r2SCAN meta-GGA gives SrZrN2 in R-3m an average polar phonon energy of 65 meV and a mean phonon frequency of 36 meV.